Calculated properties

compound; symmetry; method; electron effective mass [m_e]
Sr2CaMoN4; #31; DFT (r2SCAN); 2.20
C13H10BrClN2PdS; #2; r²SCAN+rVV10; 19.00
Ba2Ca2SbBiSe; #107; DFT-PBEsol; 0.18
SbSeI; P21/m; r²SCAN+rVV10; 0.27
CaCuSiO4·H2O; #14; DFT (r2SCAN); 20.00
ZnBeTe2; Pmn21; r²SCAN+rVV10; 0.39
KSmIn2Br6; R3; r²SCAN+rVV10; 1.60
CsZnScS3; Cmcm; r²SCAN+rVV10; 1.10
K2ReOCl5; #62; r²SCAN+rVV10; 4.20
Y2MgHfO6; #14; DFT (r2SCAN); 1.30
IrSbS; #61; DFT (r2SCAN); 0.70
In3GaSe4Te4; #1; HSEsol; 0.22
Bi2TeS2; #160; r²SCAN+rVV10; 0.31
RbAgScBr5; #15; r²SCAN+rVV10; 1.50
Ba2CaZn3F12; #166; DFT (r2SCAN); 0.52
NiAsO4; #109; r²SCAN+U; 2.60